DFT results

Ag$_2$MgSnS$_4$ (P$\bar{4}$2m), Ag antisite on the Mg site (Ag$_{Mg}$), at the allowed chemical potentials that minimize its formation energy by r2SCAN with HSE06 band edges → charge-state +2 formation energy (E$_F$ at the VB maximum) 1.08 eV, charge-state +1 formation energy (E$_F$ at the VB maximum) 0.55 eV, charge-state 0 formation energy (E$_F$ at the VB maximum) 0.35 eV, charge-state -1 formation energy (E$_F$ at the VB maximum) 1.04 eV